First-principles data

Ge3C2 (Imm2) by GFN1-xTB (tight binding) => cell volume V 299.3 Å³, number of atoms in the cell 20
Ca2OSe (Pmmn) by HSE06 => cell volume V (Z = 2) 164.2 Å³, volume per atom 20.53 Å³
Ga2AgNaS4 (I-42m) by PBEsol => cell volume V (Z = 2) 347.4 Å³, volume per atom 21.71 Å³
Bi5PbSnBa4 (Pm) by LDA => cell volume V (11 atoms) 398.3 Å³, volume per atom 36.21 Å³